Computed values

Formula & Space group & Method & Result \\
\hline
Ir2Nb2Mg & P4/mbm & r2SCAN & interband ε2 at 0.5 eV 53; interband ε2 at 0.75 eV 39; interband ε2 at 1 eV 32; interband ε2 at 1.25 eV 36; interband ε2 at 1.5 eV 32; interband ε2 at 2 eV 26 \\
NiBaN & P4/mmm & r2SCAN & interband ε2 at 3 eV 5.0; interband ε2 at 5 eV 3.5 \\
ZnAgBa & P63/mmc & r2SCAN & interband ε2 at 0.5 eV 36; interband ε2 at 0.75 eV 38; interband ε2 at 1 eV 38; interband ε2 at 1.25 eV 20; interband ε2 at 1.5 eV 14; interband ε2 at 2 eV 9.0 \\
Sn3Pd2Y3 & P-62m & r2SCAN & interband ε2 at 0.5 eV 66; interband ε2 at 0.75 eV 71; interband ε2 at 1 eV 38; interband ε2 at 1.25 eV 25; interband ε2 at 1.5 eV 21; interband ε2 at 2 eV 15 \\